DFT results

[DFT-r2SCAN] BaPdF6 (R-3): density = 5.28 g/cm3, decomposition energy ΔEd (compound minus competing phases) = -199 meV atom⁻¹, cohesive energy = 4.05 eV atom⁻¹
[DFT-r2SCAN] hexagonal Ca (P6/mmm): density = 1.52 g/cm3, cohesive energy = 2.03 eV atom⁻¹, DOS at the Fermi level = 1.517 per eV per atom; vs expt.: Ca (Fm-3m): cohesive energy 178.2 kJ/mol (sublimation enthalpy); Ca (cubic, Fm-3m): density 1.54 g/cm³